Calculated properties

crystal; symmetry; theory; result
orthorhombic Co1 Mn1 Mo1; #74; DFT-r2SCAN; ρλ figure of merit along the worst transport axis 14.6 ×10⁻¹⁶ Ω m²
PtIn; C2/m; DFT-r2SCAN; ρλ figure of merit along the worst transport axis 30.7 ×10⁻¹⁶ Ω m²
orthorhombic Nb1 Sn1 V2; #40; DFT-r2SCAN; "ρλ figure of merit along the worst transport axis 27.6 ×10⁻¹⁶ Ω m²; current spin polarisation P -49 %"
orthorhombic In2 Mg1 Ti5; #38; DFT-r2SCAN; "ρλ figure of merit along the worst transport axis 56.2 ×10⁻¹⁶ Ω m²; current spin polarisation P -15 %"